{"formula": "tausonite (STO)", "case": "Ta atom occupying a Sr lattice site (Ta(Sr))", "xc": "r2SCAN with HSE06 band edges", "remark": "further charges may be stable; The perfect crystal gains by a distortion that a defect or a carrier set off in another calculation, so it is probably unstable at 0 K, and these numbers are for the undistorted form", "average phonon energy for hole capture in charge state +2 [meV]": 63, "full width at half maximum of the emission band at room temperature for hole capture at charge +2 [eV]": 0.60}